Pd$_8$Bi$_2$Sb [#12] by r2SCAN → real permittivity ε′ at 633 nm -6.8, imaginary part of the dielectric constant at a wavelength of 633 nm 19
amorphous Ge$_{13}$As$_{38}$Se$_{49}$ by r2SCAN with HSE06's shift (remark: a learned potential made the glass) → n(1550 nm) 2.881
CoBi3 [P21/c] by r2SCAN+rVV10 → shear modulus 10.1 GPa, modulus of elasticity 27.4 GPa, ν 0.35, D$_{calc}$ 10.8 g/cm^3, B 25.0 GPa, universal anisotropy index (5G_V/G$_R$ + K$_V$/K$_R$ − 6) 6.3
La$_3$CuAg [#63] by r2SCAN → bulk modulus B$_0$ 41 GPa
Pnma GeSe(001) on P21/c LaTaO4(001) by r2SCAN+rVV10 → work of separation (WoS) 0.47 J m-2, d$_{min}$ (film–substrate) 1.79 Å, interface dipole Δ 1.20 eV
ZrRuPdGa [#119] by r2SCAN → Drude plasma energy ħΩ_p 4.66 eV, Fermi-surface rms average of v$_F$ 6.97 ×10⁵ m/s, product of electrical resistivity ρ and carrier mean free path λ 15.9 ×10⁻¹⁶ Ω m², smallest principal plasma frequency 1.74 eV, largest principal plasma frequency 7.69 eV, resistivity–mean free path product along the best axis 5.96 ×10⁻¹⁶ Ω m²
BaSr3Pd [Pmn21] by r2SCAN+rVV10 → product of resistivity and electron mean free path along the least favourable axis 70.4 ×10⁻¹⁶ Ω m², current spin polarization -29 %
ordered Cd$_{0.5}$Hg$_{0.5}$S(10-10) slab [#166], 5.9 Å film by HSE06 → theoretical minimum direct energy gap 1.030 eV